With DFT-HSE06, we obtain for a pair made of Mg substituting for Zr and Nb substituting for Zr in monoclinic ZrO2 [P2_1/c, no. 14] (remark: the host may rearrange around Mg_Zr–Nb_Zr(+1)) an ε(+/-) − Ev of 1.15 eV and an Ec − ε(+/-) of 4.06 eV.

With r²SCAN with HSE06 band edges, we obtain for Te vacancy in BaGeTeO6 [P312] (remark: further charges may be stable) an ε(0/-) − Ev of 2.61 eV, an Ec − ε(0/-) of 2.41 eV, an ε(-/2-) − Ev of 3.44 eV, an Ec − ε(-/2-) of 1.58 eV, an ε(2-/3-) − Ev of 4.44 eV and an Ec − ε(2-/3-) of 0.58 eV.

Calculations on O substituting for P in monoclinic ordered ZnSnAs0.5P1.5 [C2, no. 5] (Wyckoff position 2b at (0, 0.78, 0.5)) with r²SCAN with HSE06 band edges (remark: further charges may be stable) yield an ε(+/-) − Ev of 0.72 eV and an Ec − ε(+/-) of 0.68 eV.

Calculations on antisite Se on the Zn sublattice in tetragonal ZnBeSe2 [I-42d, no. 122] with r²SCAN with HSE06 band edges yield an ε(2+/+) − Ev of 0.21 eV, an Ec − ε(2+/+) of 3.40 eV, an ε(+/0) − Ev of 0.78 eV, an Ec − ε(+/0) of 2.83 eV, an ε(0/-) − Ev of 2.08 eV and an Ec − ε(0/-) of 1.53 eV.

With DFT-HSE06, we obtain for W substituting for Y in Y3Al5O12 garnet an ε(3+/2+) − Ev of 1.35 eV, an Ec − ε(3+/2+) of 4.96 eV, an ε(2+/+) − Ev of 2.85 eV, an Ec − ε(2+/+) of 3.46 eV, an ε(+/0) − Ev of 4.59 eV and an Ec − ε(+/0) of 1.72 eV.

With DFT-HSE06, we obtain for antisite Al on the Ge sublattice in tetragonal CuAlGeS4 [I-4, no. 82] (remark: further charges may be stable) an ε(0/-) − Ev of 0.49 eV and an Ec − ε(0/-) of 2.48 eV.

Calculations on a pair made of Al substituting for Ti and Mg substituting for Ti in rutile TiO2 with DFT-r2SCAN (remark: sensitive to the host's soft mode; the host may rearrange around Al_Ti–Mg_Ti(+1)) yield an ε(+/0) − Ev of -0.36 eV.

With PBE0, we obtain for Al on Hf's site next to Sr on Hf's site in HfO2 [Pca21] (remark: the host may rearrange around Al_Hf–Sr_Hf(-1)) an ε(-/3-) − Ev of 2.26 eV.

With DFT-HSE06, we obtain for As substituting for Ge in orthorhombic Rb3AuGe4 [Pmmn, no. 59] (4f position, fractional coordinates 0.55, 0.25, 0.56) (remark: further charges may be stable) an ε(+/0) − Ev of 1.25 eV and an Ec − ε(+/0) of 0.06 eV.

Calculations on a native H interstitial in hexagonal LaHPo [P-6m2, no. 187] with DFT-HSE06 yield an ε(+/-) − Ev of 1.63 eV and an Ec − ε(+/-) of 0.60 eV.

Calculations on N substituting for O in tetragonal SrLaGaO4 [I4mm, no. 107] (Wyckoff position 4b at (0, 0.5, 0.15)) with DD-RSH-CAM (remark: further charges may be stable) yield an ε(0/-) − Ev of 2.87 eV and an Ec − ε(0/-) of 3.06 eV.

Calculations on P substituting for S in orthorhombic InS [Pnnm, no. 58] with r²SCAN with HSE06 band edges (remark: further charges may be stable) yield an ε(+/-) − Ev of 0.77 eV and an Ec − ε(+/-) of 1.43 eV.

Calculations on Cu on Mg's site in α-Mg3Bi2 [P-3m1] (site 2d at 1/3 2/3 0.37) with DFT-HSE06 yield an ε(0/-) − Ev of 0.00 eV and an Ec − ε(0/-) of 0.24 eV.

With DFT-r2SCAN, we obtain for a pair made of Zn substituting for Sn and the O vacancy in rutile SnO2 an ε(+/0) − Ev of -0.07 eV.

Calculations on Se vacancy in Mg2Cd2Te3Se [C2] with DFT-HSE06 yield an ε(2+/0) − Ev of 1.19 eV and an Ec − ε(2+/0) of 1.13 eV.

Calculations on a pair made of S substituting for O and the Zn vacancy in wurtzite ZnO [P6_3mc, no. 186] with DFT-r2SCAN (remark: S_O–v_Zn can rearrange into a lower defect) yield an ε(+/0) − Ev of 0.26 eV and an ε(0/2-) − Ev of 0.68 eV.